| Crystal | Symmetry | System | Functional | Energy relative to the unstrained cell [meV/atom] | Uniaxial stress, positive in tension [GPa] |
|---|---|---|---|---|---|
| PdFeOTe | P4/nmm, tetragonal | uniaxial strain ∥ [110]: -1.5%, transverse dimensions constant | MACE-MPA-0 (machine-learned potential) | 2.836 | -3.514 |